DFT results

| crystal | symmetry | functional | result |
|---|---|---|---|
| batisite (Ti2BaNa2Si4O14) | Ima2 | DFT-r2SCAN | r2SCAN gap without the coupling 3.93 eV |
| Cs2GeTe3O12 | R-3m | DFT-HSE06 | calculated band gap 2.36 eV |
| WSrBa2O6 | C2/m | r2SCAN+rVV10 | calculated least direct gap 3.45 eV |
| Ba2CaIr3O12 | C2/m | DFT-HSE06 | sizes of the largest moments within atomic spheres (Ir) 0.66 μB; sizes of the largest moments within atomic spheres (O) 0.35 μB |